Computed values

Calculations on CaScHf2Ni2CuSn2Sb2 (space group R3m) with r²SCAN yield a net magnetic moment per formula unit of 0.00 μB.